silver indium sulfide (Pnma) by DFT-HSE06 => calculated E$_{g}$^dir 1.40 eV; vs measured: AgInS2 (chalcopyrite, I-42d): band gap 1.9 eV
AlKRb$_{2}$As$_{2}$ (Ibam) by DFT-HSE06 => calculated E$_{g}$^dir 1.33 eV, calculated band-gap energy (incl. SOC) 1.33 eV
C$_{16}$H$_{8}$F$_{6}$ (C2/c) by DFT-HSE06 => calculated E$_{g}$^dir 4.06 eV, calculated band-gap energy (incl. SOC) 4.06 eV
titanium dioxide (C2/m) by DFT-HSE06 => calculated E$_{g}$^dir 3.86 eV, calculated band-gap energy (incl. SOC) 3.80 eV; vs measured: TiO2 (anatase, I41/amd): smallest direct gap 3.5 eV, band gap 3.25 eV
AgSbSe$_{2}$F$_{6}$ (C2/c) by DFT-r2SCAN => calculated E$_{g}$^dir 1.99 eV, calculated band-gap energy (incl. SOC) 1.98 eV
TiBe$_{2}$N$_{2}$ (P6$_{3}$/mmc) by DFT-HSE06 => calculated E$_{g}$^dir 1.84 eV
K3SbTe4 (I-43m) by DFT-HSE06 => calculated E$_{g}$^dir 1.02 eV, calculated band-gap energy (incl. SOC) 0.97 eV, calculated minimum vertical band gap in the presence of SOC 0.97 eV
Au2MoS4 (I-4) by r2SCAN+rVV10 => calculated E$_{g}$^dir 0.18 eV
Zr3N4 (Cmcm) by DFT-HSE06 => calculated E$_{g}$^dir 0.94 eV; vs measured: Zr3N4 (cubic (c-Zr3N4), I-43d): band gap 1.6 eV
BaOHF (Pmn2$_{1}$) by DFT-HSE06 => calculated E$_{g}$^dir 6.25 eV, calculated band-gap energy (incl. SOC) 6.06 eV
NH$_{11}$F$_{8}$ (P2$_{1}$/c) by DFT-HSE06 => calculated E$_{g}$^dir 9.98 eV, calculated band-gap energy (incl. SOC) 9.98 eV
Be$_{2}$PoTe (I-42d) by HSE06+D3 => calculated E$_{g}$^dir 2.23 eV, calculated band-gap energy (incl. SOC) 1.61 eV, ρ 6.58 g cm⁻³
potassium stannate trihydrate (R-3) by GW (G₀W₀@r2SCAN) => calculated E$_{g}$^dir 7.18 eV, quasiparticle renormalization factor Z at the VBM 0.79, quasiparticle renormalization factor Z at the CBM 0.86, calculated band-gap energy (incl. SOC) 7.18 eV, calculated minimum vertical band gap in the presence of SOC 7.18 eV
MnSrRbCl$_{5}$ (C2/c) by DFT-HSE06 => calculated E$_{g}$^dir 5.57 eV
SnAg$_{2}$SeS$_{2}$ (Cmc2$_{1}$) by r2SCAN+rVV10 => calculated E$_{g}$^dir 0.43 eV, calculated band-gap energy (incl. SOC) 0.42 eV
PrSBr (P2$_{1}$/c) by DFT-HSE06 (remark: 4f levels left out) => calculated E$_{g}$^dir 3.57 eV